DFT results

We ran HSE06 hybrid DFT on Cr3Sb(PO4)4 [Pm] and found that its calculated band gap is 2.59 eV.
We ran r2SCAN+rVV10 on chromium(110) in contact with lanthanum phosphate (010) (monazite type) and found that its spacing is 1.59 Å.